[GGA-PBE] β-tridymite SiO2 [P63/mmc]: volume of the unit cell (12 atoms) = 212.0 Å³, volume per atom = 17.67 Å³
[r²SCAN] Zn4HgSeTe4 [P1]: volume of the conventional unit cell = 285.5 Å³, number of formula units Z = 1
[HSE] SrLaAsSe [C2]: cell volume V (32 atoms) = 971.0 Å³, volume per atom = 30.34 Å³
[HSEsol] cubic BSb: unit cell volume (Z = 4) = 140.3 Å³